Simulation summary

ZrSnS3 (Pnma) / PBE+D3 (remark: the highest polar mode's) / TO phonon at Γ: 334 cm⁻¹
scheelite-type BaMoO4 (I41/a) / revPBE+D3 (remark: the highest polar mode's) / TO phonon at Γ: 793 cm⁻¹